First-principles data

With GGA-PBEsol, we obtain for Zn2MgS3 in Pmn21 a unit cell volume (12 atoms) of 243.2 Å³ and a volume per atom of 20.27 Å³.

With r2SCAN meta-GGA, we obtain for TiCo6Al5 in Cmmm a unit cell volume (24 atoms) of 280.6 Å³ and a volume per atom of 11.69 Å³.